Calculations on hexagonal LaY2B6 (space group P6/mmm) with DFT (r2SCAN) yield a unit-cell volume (9 atoms) of 114.7 Å³.

Calculations on cubic AlTe (space group Fm-3m) with DFT (r2SCAN) yield a unit-cell volume of 198.9 Å³ and a number of formula units Z of 4.

Calculations on Pb3SnTi2O9 (space group P4/mmm) with DFT (PBE) yield a unit-cell volume (15 atoms) of 195.4 Å³.

With GFN1-xTB (tight binding), we obtain for orthorhombic ZrTi3O8 (space group Cmmm) a unit-cell volume of 234.5 Å³ and a number of formula units Z of 2.

Calculations on monoclinic InGa3N4 (space group Cm) with r2SCAN+rVV10 yield a unit-cell volume of 196.6 Å³, a number of formula units Z of 2 and a volume per atom of 12.29 Å³.

Calculations on tetragonal Pt15MoS16 (space group I-4) with DFT (r2SCAN) yield a unit-cell volume (64 atoms) of 1116 Å³.

With DFT (PBEsol), we obtain for tetragonal PtNiSi (space group I-4m2) a unit-cell volume of 82.36 Å³, a number of atoms in the cell of 6 and a volume per atom of 13.73 Å³.

Calculations on B11 ZrAg (space group P4/nmm) with revPBE yield a unit-cell volume (Z = 2) of 82.80 Å³ and a volume per atom of 20.70 Å³.

With DFT (r2SCAN), we obtain for trigonal In6Si2O7 (space group P-3) a unit-cell volume of 580.2 Å³ and a number of formula units Z of 2.

Calculations on tetragonal Rb3NbO4 (space group I-42m) with SevenNet-l3i5 (machine-learned potential) yield a unit-cell volume of 401.0 Å³ and a number of atoms in the cell of 16.

With r2SCAN+U, we obtain for trigonal NiGeTeO6 (space group P-31c) a unit-cell volume (Z = 2) of 190.6 Å³ and a volume per atom of 10.59 Å³.

Calculations on cubic Cs4AuI3 (space group Im-3m) with r2SCAN+rVV10 yield a unit-cell volume of 717.9 Å³, a number of formula units Z of 2 and a volume per atom of 44.87 Å³.

Calculations on cubic Na3Sb (space group Fm-3m) with PET-OMAD-S (machine-learned potential) yield a unit-cell volume of 413.7 Å³ and a number of atoms in the cell of 16.

Calculations on tetragonal Ti4Ni4In2BiSb (space group I-4) with DFT (r2SCAN) yield a unit-cell volume of 419.1 Å³ and a number of formula units Z of 2.

Calculations on monoclinic HfOF2 (space group P2_1/c) with DFT (PBE) yield a unit-cell volume (16 atoms) of 217.8 Å³ and a volume per atom of 13.61 Å³.

With DFT (r2SCAN), we obtain for hexagonal Hf3B2N2 (space group P-6m2) a unit-cell volume (7 atoms) of 76.09 Å³.